DFT results

| Crystal | Symmetry | Case | Theory | Remark | Result |
|---|---|---|---|---|---|
| Co<sub>4</sub>ScTa | No. 216 | - | r²SCAN | metallic, and in good metals electrons carry most of the heat | B/G 2.25; speed of longitudinal sound waves 5.49 km s⁻¹; transverse elastic wave velocity v<sub>t</sub> 2.90 km s⁻¹; average sound speed v<sub>avg</sub> 3.25 km s⁻¹; characteristic Debye temperature Θ 410 K; minimum phonon thermal conductivity 1.1 W/m·K |
| V<sub>2</sub>O<sub>5</sub>·3H<sub>2</sub>O | No. 5 | - | r²SCAN+rVV10 | - | G 18 GPa; Young's modulus 47 GPa |
| P-6m2 WN(0001) on top of Pnma SrCO<sub>3</sub>(100) | - | - | r²SCAN+rVV10 with HSE06 band edges | this method failed a lab check: a barrier's change between two metals on one substrate | E<sub>c</sub> − E<sub>F</sub> at the interface 2.37 eV; E<sub>F</sub> − E<sub>v</sub> at the interface 4.04 eV |
| CrO<sub>4</sub>Sn | No. 14 | temperature: 300 K | r²SCAN+U | - | κ<sub>lat</sub> (a axis) 15 W/m·K; κ<sub>lat</sub> (b axis) 14 W/m·K; LTC along the c-axis 17 W/m·K |